DFT results

CuTi6N4 [Cmcm] | r2SCAN meta-GGA | net magnetic moment per f.u. 0.00 Bohr magnetons
Sr3Al2O6 [I4/mmm] | r2SCAN meta-GGA | net magnetic moment per f.u. 0.00 Bohr magnetons